Calculated properties

compound & symmetry & theory & result \\
\hline
KMgPuBr₆ & P-31c & r2SCAN+U & average net Bader charge per K atom 0.87 e; average net Bader charge per Mg atom 1.72 e; average net Bader charge per Pu atom 1.96 e; average net Bader charge per Br atom -0.76 e \\
FeIrZn & Imm2 & r2SCAN & average net Bader charge per Fe atom 0.63 e; average net Bader charge per Ir atom -0.97 e; average net Bader charge per Zn atom 0.34 e \\
Sc₄BiSbSe₂ & P2/m & r2SCAN & average net Bader charge per Sc atom 1.57 e; average net Bader charge per Bi atom -1.52 e; average net Bader charge per Sb atom -1.66 e; average net Bader charge per Se atom -1.56 e \\
K₃Pb₂PaS₆ & C2/m & r2SCAN+rVV10 & average net Bader charge per K atom 0.81 e; average net Bader charge per Pb atom 1.07 e; average net Bader charge per Pa atom 2.34 e; average net Bader charge per S atom -1.15 e \\
Ca3Ni2Ge7 & Cmmm & r2SCAN & average net Bader charge per Ca atom 1.37 e; average net Bader charge per Ni atom -0.47 e; average net Bader charge per Ge atom -0.45 e \\
MgFeAlCr₃O₈ & P1 & r2SCAN+U & average net Bader charge per Mg atom 1.75 e; average net Bader charge per Fe atom 1.44 e; average net Bader charge per Al atom 2.58 e; average net Bader charge per Cr atom 1.85 e; average net Bader charge per O atom -1.41 e \\
TiVH₄ & P4/mmm & r2SCAN & average net Bader charge per Ti atom 1.52 e; average net Bader charge per V atom 1.24 e; average net Bader charge per H atom -0.69 e \\
MgRhSn & P4/nmm & r2SCAN & average net Bader charge per Mg atom 1.57 e; average net Bader charge per Rh atom -1.19 e; average net Bader charge per Sn atom -0.38 e \\
Nb₄SiC₂S & P-6m2 & r2SCAN & average net Bader charge per Nb atom 1.48 e; average net Bader charge per Si atom -0.92 e; average net Bader charge per C atom -1.86 e; average net Bader charge per S atom -1.26 e \\
Mn3Pd2Au4 & P-1 & r2SCAN & average net Bader charge per Mn atom 0.97 e; average net Bader charge per Pd atom -0.37 e; average net Bader charge per Au atom -0.54 e \\
V₃WTe₇Se & R3m & r2SCAN+rVV10 & average net Bader charge per V atom 1.16 e; average net Bader charge per W atom 0.73 e; average net Bader charge per Te atom -0.49 e; average net Bader charge per Se atom -0.78 e \\
La7Rh17P12 & C2/m & r2SCAN & average net Bader charge per La atom 1.59 e; average net Bader charge per Rh atom -0.32 e; average net Bader charge per P atom -0.48 e \\
Zr₃Au₂Al & Fd-3m & r2SCAN & average net Bader charge per Zr atom 1.04 e; average net Bader charge per Au atom -2.21 e; average net Bader charge per Al atom 1.35 e \\
Er₂Co(SO₄)₂(TeO₃)₂ & P-1 & r2SCAN+U & average net Bader charge per Er atom 2.32 e; average net Bader charge per Co atom 1.44 e; average net Bader charge per Te atom 2.41 e; average net Bader charge per S atom 4.10 e; average net Bader charge per O atom -1.36 e \\
K₃B₃O₄(OH)₄·2H₂O & Cmc2₁ & r2SCAN & average net Bader charge per K atom 0.88 e; average net Bader charge per H atom 0.61 e; average net Bader charge per B atom 2.42 e; average net Bader charge per O atom -1.48 e \\
Au₂AlSn & P2₁/m & r2SCAN & average net Bader charge per Au atom -1.27 e; average net Bader charge per Al atom 1.87 e; average net Bader charge per Sn atom 0.66 e \\